[r²SCAN] Ti2VMo (space group Fm-3m, no. 225): atomic volume = 15.9 Å³ per atom